Computed values

At the PET-OMAD-S (machine-learned potential) level, ZnPb4S3Se2 (I4/mmm) shows a polycrystalline shear modulus in the Voigt-Reuss-Hill approximation of 12.40 GPa, a Hill-averaged Young's modulus of 33.50 GPa, a C11 of 71.94 GPa, a C12 of 41.72 GPa, a C13 of 7.37 GPa and a C33 of 81.27 GPa. At the r²SCAN+rVV10 level, ordered Rb0.5Li0.5LaSe2 (Cmcm) (at 600 K) shows a cutoff frequency for 50% of the phonon heat transport of 34 cm⁻¹ and a cutoff frequency for 90% of the phonon heat transport of 104 cm⁻¹. At the DFT-HSE06 level, francium cesium gold fluoride (Fr2CsAuF6) (Fm-3m) (remark: doubtful: the run may have ended in a false, metastable or unconverged electronic or spin state) shows a minimum optical phonon frequency ω_min at the Γ point (imaginary modes negative) of -2238 cm⁻¹. According to DFT-r2SCAN, Ba2NiPt3Sb4 (P-4m2) has an unscreened Drude plasma frequency ħω_p of 3.98 eV, a smallest principal Drude plasma energy ħω_p of 2.32 eV, a lowest plasmon frequency of 12.47 eV, a Q_LSP (−ε′/ε″) at 633 nm of 0.17, a solar absorptance αs (opaque) of 46 % and a visible transmittance T_vis at a film thickness of 10 nm of 41 %.